DFT results

Task: estimate the r²SCAN result for LaCuPb in P6₃/mmc.
Answer: absorption of a small sphere in water (400 to 700 nm) 16 μm²/μm³ and absorption of a small sphere in water (700 to 1350 nm) 4.9 μm²/μm³

Q: What does r²SCAN give for CaAuSi in C2/m?
A: The mean interband ε2 from 800 to 2500 nm is 19.